{"compound": "SbIn₃O₆", "space_group": "R3, #146", "method": "SevenNet-0 (machine-learned potential)", "conventional cell volume (hexagonal axes, Z = 3) [Å³]": 411.3, "volume per atom [Å³]": 13.71}
{"compound": "LaHfO", "space_group": "P21/m", "method": "DFT (r2SCAN)", "conventional cell volume (78 atoms) [Å³]": 1481}
{"compound": "CaIn₂Te₄", "space_group": "R3̄m, #166", "method": "r2SCAN+rVV10", "conventional cell volume (hexagonal axes) [Å³]": 763.4, "number of atoms in the cell": 21}
{"compound": "HfNi₃", "space_group": "Pmmn, #59", "method": "DFT-PBEsol", "conventional cell volume [Å³]": 100.4, "number of atoms in the cell": 8}
{"compound": "Hf₂FePd", "space_group": "P4/mmm, #123", "method": "DFT (r2SCAN)", "conventional cell volume [Å³]": 68.20, "number of atoms in the cell": 4}
{"compound": "Sc4SbTe3", "space_group": "I4/mmm", "method": "DFT (r2SCAN)", "conventional cell volume [Å³]": 408.5, "number of atoms in the cell": 16}
{"compound": "InGa₂AlO₆", "space_group": "Cm, #8", "method": "DFT-PBEsol", "conventional cell volume [Å³]": 221.6, "number of formula units Z": 2}
{"compound": "CdZn4STe4", "space_group": "Cm", "method": "DFT-PBEsol", "conventional cell volume [Å³]": 546.5, "number of formula units Z": 2}
{"compound": "ordered TaGa₁.₅Al₁.₅", "space_group": "P4̄m2, #115", "method": "DFT (r2SCAN)", "conventional cell volume [Å³]": 124.6, "number of atoms in the cell": 8}
{"compound": "Sr2CuPtO6", "space_group": "I4/m", "method": "DFT (r2SCAN)", "conventional cell volume (Z = 2) [Å³]": 242.8, "volume per atom [Å³]": 12.14}
{"compound": "VTeCl", "space_group": "C2/m, #12", "method": "HSE06+D3(BJ)", "conventional cell volume [Å³]": 242.0, "number of atoms in the cell": 12}
{"compound": "SnGe5C6", "space_group": "Cm", "method": "GFN1-xTB (tight binding)", "conventional cell volume [Å³]": 300.5, "number of formula units Z": 2}